First-principles data

r2SCAN+rVV10 gives a bilayer with TeO2 on top of GaGeTe a binding energy of 13.6 meV/Å², a spacing of 3.35 Å and an interface dipole of -0.0255 eV.
r2SCAN+rVV10 predicts that a bilayer with PbFI on top of In2Se3-oct has a binding energy of 10.9 meV/Å² and a spacing of 3.63 Å.